DFT results

Within PET-MAD-S 1.6+D3(BJ) (machine-learned potential), MgAg$_2$GeTeS$_3$ (Cc) is found to have a unit-cell volume of 758.4 Å³ and a number of formula units Z of 4.
PdBi (P213) was studied in DFT-PBE, where its unit-cell volume equals 176.6 Å³ and its number of formula units Z equals 4.
Within DFT-r2SCAN, Ta4W (I4/m) is found to have a unit-cell volume (Z = 2) of 175.8 Å³.
Within SG4, RbICl2 (R-3m) is found to have a unit-cell volume (hexagonal axes, Z = 3) of 404.3 Å³.
Within PET-MAD-S 1.6+D3(BJ) (machine-learned potential), Sb$_2$Se$_3$ (Pnma) is found to have a unit-cell volume of 557.5 Å³ and a number of formula units Z of 4.
Within revPBE, rock-salt ScN (Fm-3m) is found to have a unit-cell volume (Z = 4) of 93.04 Å³ and a volume per atom of 11.63 Å³.
PdV (Pmma) was studied in rev-vdW-DF2, where its unit-cell volume equals 56.20 Å³, its number of atoms in the cell equals 4 and its volume per atom equals 14.05 Å³.
Within PET-OMAD-S (machine-learned potential), EuGe2-type BaSi$_2$ is found to have a unit-cell volume (3 atoms) of 73.72 Å³.